With rVV10, we obtain for PbFeO₄B (space group #62) a Fe spin magnetic moment m_s of 3.34 μ_B.